First-principles data

Within PBE, LaSn2TaO6 (C2/m) is found to have a volume of the conventional unit cell (20 atoms) of 319.8 Å³.

CuTe (R3̄m) was studied in r²SCAN+D4, where its volume of the conventional unit cell (hexagonal axes) equals 1159 Å³ and its number of formula units Z equals 24.

Within r2SCAN, HfNiC (P6̄2m) is found to have a volume of the conventional unit cell of 99.99 Å³ and a number of atoms in the cell of 9.

Within r2SCAN, ZnBeTe₂ (I4̄2d) is found to have a volume of the conventional unit cell (16 atoms) of 407.4 Å³.

KCu2TeCl8 (P-1) was studied in r²SCAN+rVV10, where its volume of the conventional unit cell equals 315.4 Å³ and its number of atoms in the cell equals 12.

Within PBE, Pr3Ni4Ge4 (Immm) is found to have a volume of the conventional unit cell of 418.0 Å³, a number of atoms in the cell of 22 and a volume per atom of 19.00 Å³.

Within r2SCAN, Sc6Os7Al16 (Fm-3m) is found to have a volume of the conventional unit cell (Z = 4) of 1879 Å³ and a volume per atom of 16.20 Å³.

Ga2Al2Te3S3 (Cm) was studied in LDA, where its volume of the conventional unit cell equals 464.3 Å³ and its number of formula units Z equals 2.

BaS3 (Aea2) was studied in LDA, where its volume of the conventional unit cell equals 417.6 Å³, its number of formula units Z equals 4 and its volume per atom equals 26.10 Å³.

Within r2SCAN, YNbO3 (Pca21) is found to have a volume of the conventional unit cell of 255.2 Å³ and a number of formula units Z of 4.

Within PET-OMAD-S (machine-learned potential), InGaPAs (Cm) is found to have a volume of the conventional unit cell (24 atoms) of 574.5 Å³.

Rb4Hg2O (C2/m) was studied in r²SCAN+D3(BJ)-ATM, where its volume of the conventional unit cell equals 525.6 Å³ and its number of atoms in the cell equals 14.

Within PET-OMat-S (machine-learned potential), Cu₂AuSn (F4̄3m) is found to have a volume of the conventional unit cell (16 atoms) of 264.3 Å³.

TiNbSb (P4/nmm) was studied in r²SCAN+SOC, where its volume of the conventional unit cell equals 111.9 Å³, its number of formula units Z equals 2 and its volume per atom equals 18.65 Å³.

Within r²SCAN+rVV10, Cs₂ZnPdF₆ (Fm3̄m) is found to have a volume of the conventional unit cell (Z = 4) of 624.0 Å³.

RbNa₂BN₂ (I4/mmm) was studied in PBEsol, where its volume of the conventional unit cell (Z = 2) equals 188.4 Å³ and its volume per atom equals 15.70 Å³.

arsenopyrite-type RhP₂ was studied in PBEsol, where its volume of the conventional unit cell equals 178.9 Å³ and its number of atoms in the cell equals 12.

Within PBEsol, Rb₂AuH (R3̄m) is found to have a volume of the conventional unit cell (hexagonal axes, 12 atoms) of 392.6 Å³ and a volume per atom of 32.72 Å³.

Within HSEsol, Lu15AgBi16O48 (P1) is found to have a volume of the conventional unit cell (80 atoms) of 1200 Å³.

2-MnP₄ was studied in PBEsol, where its volume of the conventional unit cell equals 141.7 Å³ and its number of atoms in the cell equals 10.

Within r2SCAN, TaMnAl2 (P4mm) is found to have a volume of the conventional unit cell (Z = 1) of 57.68 Å³ and a volume per atom of 14.42 Å³.

In₂Te₃ (Cmc2₁) was studied in HSE06+D3, where its volume of the conventional unit cell equals 683.1 Å³ and its number of atoms in the cell equals 20.

Within PBE, LaCoO₃ (Imma) is found to have a volume of the conventional unit cell (Z = 4) of 230.5 Å³.

Within r2SCAN, CaGaF₅ (C2/c) is found to have a volume of the conventional unit cell (Z = 4) of 390.9 Å³.